Simulation summary

When a random solid solution of Mo₁.₅V₁.₅Ge [Pm3̄n, cubic] is calculated with DFT (r2SCAN), the mixing enthalpy is -66.5 meV/atom, the solid-solution interaction parameter W is -0.355 eV per shared site, the net spin magnetic moment per atom is 0.00 μB/atom, the crystal density is 8.62 g/cm³ and the excess volume relative to Vegard's law is -0.1 %.
When cubic Hg₄Se₃S [P4̄3m, cubic] is calculated with SevenNet-0 (machine-learned potential), the mean atomic volume is 29.9 Å^3/atom.